Simulation summary

[r2SCAN] MgIr2B2 (#70): ρ_calc = 10.44 g cm⁻³, energy above the convex hull of competing phases = -11 meV/atom, cohesive energy of the solid = 6.16 eV atom⁻¹, total DOS at the Fermi energy = 0.08 per eV per atom
[r2SCAN] TmZr2Pd9 (#123): ρ_calc = 11.21 g cm⁻³, energy above the convex hull of competing phases = -2 meV/atom, total DOS at the Fermi energy = 0.11 per eV per atom
[r2SCAN] amorphous Co85Sc15 (remark: a learned potential made the glass): volumetric mass density = 7.594 g cm⁻³, mean coordination = 12.5, mean bond length = 2.607 Å, formation energy per atom = -0.0177 eV atom⁻¹
[r2SCAN] AgZnAlO3 (#11): ρ_calc = 6.04 g cm⁻³, cohesive energy of the solid = 4.70 eV atom⁻¹
[r2SCAN+rVV10] Ge26As30Te44 glass (remark: a learned potential made the glass): volumetric mass density = 5.205 g cm⁻³, Young modulus = 24.659 GPa, mean coordination = 2.820, mean bond length = 2.599 Å, formation energy per atom = 0.079 eV atom⁻¹
[r2SCAN] VCrC2 (R-3m): ρ_calc = 5.93 g cm⁻³, energy above the convex hull of competing phases = 92 meV/atom, cohesive energy of the solid = 6.05 eV atom⁻¹, total DOS at the Fermi energy = 0.30 per eV per atom
[r2SCAN+rVV10] amorphous Hf94Y6 oxide (remark: a learned potential made the glass): volumetric mass density = 9.233 g cm⁻³, Young modulus = 140.890 GPa, average cation coordination number = 6.426, mean bond length = 2.115 Å, formation energy per atom = -3.736 eV atom⁻¹
[r2SCAN+rVV10] PbAlVO5 (#144): ρ_calc = 5.17 g cm⁻³, energy above the convex hull of competing phases = 84 meV/atom, cohesive energy of the solid = 5.75 eV atom⁻¹
[r2SCAN] YInTiO5 (#62): ρ_calc = 5.36 g cm⁻³, energy above the convex hull of competing phases = 73 meV/atom, cohesive energy of the solid = 6.19 eV atom⁻¹
[r2SCAN+rVV10] amorphous Hf44Ba27Si20Al9 oxide (remark: a learned potential made the glass): density d = 6.24 g cm⁻³
[r2SCAN] Sc2Hf3CO2 (#194): ρ_calc = 9.57 g cm⁻³, cohesive energy of the solid = 6.79 eV atom⁻¹, total DOS at the Fermi energy = 0.344 per eV per atom
[r2SCAN+rVV10] amorphous Zr63Si31Hf6 oxide (remark: a learned potential made the glass): density d = 4.62 g cm⁻³